Compound  Symmetry  System  Method  Remark  Result
RhNaRb2Br6  -  thin (10-10)-oriented layer, about 13 Å thick (on the ordered crystal's own axes)  hybrid DFT (HSE06)  -  IP 6.4 eV
SiS2  P21/c  (001) surface, ending in 2 S over S, from the bulk band edges  hybrid DFT (HSE06)  -  surface IP 7.1 eV
Cd5S4Te  I-4m2  (100) surface, 8.5 Å film  DFT (r2SCAN)  -  surface IP 5.5 eV
Ba2La(CO3)3F  P21/m  (100) surface, ending in 2 O over O, from the bulk band edges  DFT (r2SCAN)  -  surface IP 6.1 eV
glaserite-type V2HoK3O8  -  (01-12) slab, O-terminated, with KO beneath, from the bulk band edges  hybrid DFT (HSE06)  4f levels left out  surface IP 7.5 eV
Na2AlSnP3O12  Cc, monoclinic  (010) slab  DFT (r2SCAN)  -  surface IP 5.3 eV
barium nickel vanadate  R-3, rhombohedral  (01-15) slab, O-terminated, with 2 O beneath, from the bulk band edges  hybrid DFT (HSE06)  -  surface IP 8.0 eV
ordered In0.25Ga0.75Se0.875S0.125  -  nanosheet  DFT (r2SCAN)  -  IP 6.0 eV
Ba3Sb4O  P21/c, monoclinic  (010) slab, BaSb-terminated, with 2 Sb beneath, from the bulk band edges  hybrid DFT (HSE06)  -  surface IP 3.5 eV
SnPbSSe  R3m, rhombohedral  (11-20) slab, 4.2 Å film  DFT-LDA  doubtful: the cells may differ in a second way, such as a distortion that only some of them made, so their differences needn't come from the stated change  surface IP 4.7 eV
CsAuCl4  C2/c  (111) surface  r2SCAN+rVV10  -  surface IP 7.4 eV
ordered InP0.5As0.5  Cm, monoclinic  (010) slab, 6.3 Å film  DFT (PBEsol)  -  surface IP 5.1 eV
Sc3SbO7  C2221, orthorhombic  (001) slab, Sc2O3-terminated, with 2 O beneath, from the bulk band edges  hybrid DFT (HSE06)  -  surface IP 6.0 eV
Al2GaN3  C2/m, monoclinic  (100) slab, 18.5 Å film  DFT (r2SCAN)  -  surface IP 4.8 eV
BiCuS2  Fdd2, orthorhombic  (010) slab, 9.7 Å film  HSEsol  doubtful: the cells may differ in a second way, such as a distortion that only some of them made, so their differences needn't come from the stated change  surface IP 5.3 eV
Ti2SrO5  C2, monoclinic  (100) slab, O-terminated, with Sr beneath, from the bulk band edges  hybrid DFT (HSE06)  -  surface IP 7.4 eV
ordered Mg0.25Hg0.75Se  P-43m, cubic  (100) slab, terminated by a half-occupied layer of Hg, with 2 Se beneath, from the bulk band edges  hybrid DFT (HSE06)  -  surface IP 5.9 eV
Mg2AsN3  Cmc21, orthorhombic  (100) slab  r2SCAN+rVV10  -  surface IP 4.5 eV
IrYO4  P21/c, monoclinic  (001) slab, 7.2 Å film  DFT (r2SCAN)  -  surface IP 5.0 eV
Au3LaF12  R-3c, rhombohedral  (10-14) slab, terminated by F (out of AuF2), with F, AuF (out of AuF2) and F beneath, from the bulk band edges  DFT (r2SCAN)  -  surface IP 8.6 eV
In2BP3  I-4m2, tetragonal  (100) slab, 3.7 Å film  PBEsol+D3  -  surface IP 4.6 eV
Al2Ba4Te2S5  P4/mbm, tetragonal  (100) slab  DFT (r2SCAN)  -  surface IP 5.0 eV
MoLa3O7  P212121, orthorhombic  (010) slab, terminated by 2 O (out of 3 O), with a half-occupied layer of La2Mo2, O (out of 3 O), O, La4O6, O, 3 O and La2Mo2 beneath, from the bulk band edges  r2SCAN+U  -  surface IP 4.3 eV
V3AsTe3  P63/m, hexagonal  (10-10) slab, Te-terminated, with V beneath, from the bulk band edges  hybrid DFT (HSE06)  -  surface IP 5.4 eV
orthorhombic perovskite yttrium scandate  -  (001) slab, terminated by 2 O, with O beneath, from the bulk band edges  hybrid DFT (HSE06)  -  surface IP 6.8 eV
ordered CuAlSe1.5S0.5  C2, monoclinic  (001) slab, Cu-terminated, with Se beneath, from the bulk band edges  hybrid DFT (HSE06)  -  surface IP 5.8 eV
Sr2CN2F2  P-3m1, trigonal  (11-20) slab, 10.0 Å film  GAM  -  surface IP 3.8 eV
rhombohedral chromium(III) sulfide  -  (0001) slab, terminated by a half-occupied layer of Cr, with 3 S beneath, from the bulk band edges  hybrid DFT (HSE06)  -  surface IP 5.2 eV
MgAg3F6  P21/c, monoclinic  (001) slab, terminated by 2 F, with AgMg beneath, from the bulk band edges  hybrid DFT (HSE06)  -  surface IP 7.3 eV
ordered Mg0.25Cd0.25Zn0.5Te  I-42m, tetragonal  (110) slab, MgCdTe2-terminated, with Zn2Te2 beneath, from the bulk band edges  r2SCAN+rVV10  -  surface IP 5.5 eV
UFeSr2O6  P21/c, monoclinic  (001) slab, terminated by a half-occupied layer of Sr2O2, with 2 O beneath, from the bulk band edges  hybrid DFT (HSE06)  -  surface IP 2.7 eV
BiTlLiCs  R3m, rhombohedral  (11-20) slab, 4.9 Å film  optB88-vdW  -  surface IP 3.5 eV